When monoclinic ordered CuBSe0.5S1.5 (space group No. 5) (calculated at 300 K) is calculated with r2SCAN meta-GGA, the cubic anharmonic force as a percentage of the harmonic force at classical thermal displacements is 16, the 4ph percentage of the scattering rate of heat-carrying modes is 6 and the tunnelling contribution as a percentage of thermal conductivity is 2. We ran r2SCAN meta-GGA on the (010) face of orthorhombic MnFeCo2 (space group No. 25) and found that its γ_surf is 2.25 J m⁻². We ran r²SCAN+U on Ba3Co2RuO9 (space group Cm) and found that its bulk modulus B0 is 114 GPa. We ran HSE06 hybrid DFT on Li2Nb4O11 (space group C2/c) and found that its magnetization M is 0.00 μ_B/atom.